sapphire (aluminium oxide), point defect Fe_{Al} by the study of a defect (r²SCAN, along one configuration coordinate) => width of the defect's emission band at half its height, at 300 K 0.76 eV, defect's Huang-Rhys factor 12.3